According to vdW-DF3-opt1, La4AsPI4 (space group C2/m) has a unit cell volume of 700.2 Å³ and a number of formula units Z of 2.